According to DFT (r2SCAN), Al4Au3PtY2 (P-4m2) has a shortest Au–Al bond length of 2.47 Å, a shortest Pt–Al bond length of 2.52 Å and a shortest Y–Au bond length of 3.27 Å.

According to r²SCAN+rVV10, AlInAs2(112) [P-4m2] [zincblende (110)] with an AlAs(110) [F-43m] overlayer has a work of separation W_sep of 1.78 J m-2, a minimum distance across the interface of 2.45 Å and an interface dipole Δ of 0.06 eV.

At the DFT (r2SCAN) level, As3Ba2Pd4Zn (P-4m2) shows a Ba 5d contribution to N(EF) in states per eV per Ba atom of 0.48, a Pd 4d contribution to N(EF) in states per eV per Pd atom of 0.42, a Zn 3d contribution to N(EF) in states per eV per Zn atom of 0.006, an As 4s contribution to N(EF) in states per eV per As atom of 0.031 and an As 4p contribution to N(EF) in states per eV per As atom of 0.65.

At the r²SCAN+rVV10 level, Cs3NpSe6Sr2 (C2/m) shows a hole eff. mass (a direction) of 2.0 mₑ.

According to DFT (r2SCAN), Ga4La3Pd7 (C2/m) has a width of the energy range where the principal components of Re ε differ in sign of 0.00 eV and a mean ε2 over 800–2500 nm (interband only, no Drude term) of 38.

According to r²SCAN shifted to the HSE06 gap+SOC, AsBiSr3 (P2_1/c) has an index of refraction at 589 nm for light polarized 11° from the c-axis of 3.08, a b-axis refractive index at 589 nm of 3.37 and a n (λ = 589 nm, E at 21° to a) of 3.60.

At the r²SCAN with HSE06 band edges level, a Hf self-interstitial (Hf(i)) in Ba3Hf2O7 (I4/mmm) shows a number of singly occupied orbitals in the +4 charge state of 0.00, a number of singly occupied orbitals in the +3 charge state of 1 and a number of singly occupied orbitals in the +2 charge state of 0.00.

At the DFT (r2SCAN) level, the H interstitial (H(i)) in AgTe5 (Cmcm) shows a binding energy (BE) of one additional H atom of -0.50 eV, a relaxation volume of one H interstitial of 25.8 Å^3 and a ΔM_tot of the cell on adding one H atom of 0.00 μ_B.